First-principles data

orthorhombic potassium cuprate(III) [#47], temperature: 300 by r2SCAN+U -> lattice thermal conductivity along the most conductive direction at room temperature (BTE, r2SCAN+U) 30.74 W/mK, orientation-averaged κ$_{ph}$ at room temperature with all elements monoisotopic (Boltzmann transport, r2SCAN with a Hubbard U correction) 13.31 W/mK, relative weight of four-phonon processes in the scattering of heat-conducting phonons at room temperature (r2SCAN+U Boltzmann transport) 15.4 %, mean free path at which the normalized cumulative κ$_{ph}$ reaches 0.5 at room temperature in r²SCAN+U BTE calculations 11.2 nm, κ$_{ph}$,a (300 K, r2SCAN+U BTE) 30.74 W/mK, lattice contribution to the thermal conductivity along b at room temperature (Peierls–Boltzmann equation, r2SCAN with a Hubbard U correction) 3.61 W/mK
LiTlPdF₆ [P4₂nm, no. 102] by r2SCAN -> net spin moment 0.00 μB/atom
tetragonal Cu$_8$Ir [#139], +1.5% uniaxial deformation along [110], cell otherwise fixed by PET-MAD-S 1.6 (machine-learned potential) -> lowest q = 0 optical phonon frequency ν$_{opt}$ (minus sign if imaginary) 116.1 1/cm
tetragonal Rh$_2$WMg [#123] by r2SCAN (remark: the crystal is unstable) -> exothermicity of the reaction with Mg(s) 1.05 eV per Mg atom
half-Heusler TiFeTe by r2SCAN with spin–orbit coupling (remark: The undoped crystal's own electrons and holes change the coefficient by 10 μV/K or more up to 10¹⁸ per cm³ at 900 K, and the second set's often at heavier doping and lower temperature too. Those values hang on the gap, and on giving electrons and holes the same relaxation time. r2SCAN usually makes a gap too narrow) -> n$_i$(900 K) 2.6e+17 per cm³
InLiSi$_2$O$_6$ pyroxene, 300 K by r2SCAN -> lattice thermal conductivity κ$_L$ of an individual 100 nm crystallite along the a axis 4.0 W/mK, b-axis κ$_{ph}$ within one 100 nm crystallite 3.9 W/mK, intragrain lattice thermal conductivity along c for a grain size of 100 nm 8.1 W/mK
cubic NbRuBa$_2$O$_6$ [#225] by SCAN -> DOS within ~0.4 eV of E$_F$ 0.446 states/eV per atom, maximum local spin moment 0.000 μ_B
orthorhombic GaBiO$_3$ [#62] by r2SCAN -> electron effective mass for density of states calculations 1.7 mₑ, N$_C$ (300 K) 5.5e+19 per cm³, splitting between the lowest and second-lowest conduction bands 0.02 eV, effective mass of a hole (m*$_h$) 1.4 mₑ, m$_h$* (DOS) 3.5 mₑ, effective valence band density of states (300 K) 1.6e+20 per cm³
Li2Cu2O3 [C2/c] by r2SCAN -> formation energy from the elements -1.25 eV/atom
Pb3AlF9·H2O [P-1] by r2SCAN -> hole eff. mass (23° from a) 13 mₑ, hole effective mass at 11° from [01$\bar{1}$] 33 mₑ
La2Zn2Ga [Cmmm] by r2SCAN -> spin polarisation P(E$_F$) -2 %
MoSeS [P-6m2], at 600 K by r2SCAN+rVV10 -> lattice thermal conductivity κ$_L$ of an individual 100 nm crystallite along the a axis 20 W/mK, b-axis κ$_{ph}$ within one 100 nm crystallite 20 W/mK, intragrain lattice thermal conductivity along c for a grain size of 100 nm 0.34 W/mK
orthorhombic germanium disulfide [#72] by LDA -> lowest q = 0 optical phonon frequency ν$_{opt}$ (minus sign if imaginary) 83.16 1/cm
triclinic Cd$_2$P$_2$O$_7$·2H$_2$O [#2] by r2SCAN -> d$_{NN}$(H–O) 0.98 Å, d$_{NN}$(P–O) 1.51 Å, d$_{NN}$(Cd–O) 2.22 Å
BaSiB2Se6 [P1] by r2SCAN shifted to the HSE06 gap -> refractive index n (λ → ∞) 2.53, ion-clamped dielectric constant 6.39, n(589 nm) 2.67, double refraction at long wavelengths 0.074, Δn(589 nm) 0.098, constringence 14
monoclinic SiPN$_3$ [#4] by r2SCAN (remark: signs depend on the cell's orientation) -> ionic Pockels coefficient r22 -0.47 pm/V, ionic Pockels coefficient r43 0.05 pm/V, ionic Pockels coefficient r32 0.08 pm/V, ionic Pockels coefficient r12 0.11 pm/V, ionic Pockels coefficient r61 0.00 pm/V, ionic Pockels coefficient r41 -0.09 pm/V